DFT results

According to r2SCAN with HSE06 band edges, F_S in Ag₂Ga₂SeS₃ (C2) (Wyckoff site 4c, atomic coordinates 0.25, 0.23, 0.29) has a photoluminescence linewidth at 300 K for recombination of a valence-band hole with the defect in charge state -1 of 0.34 eV.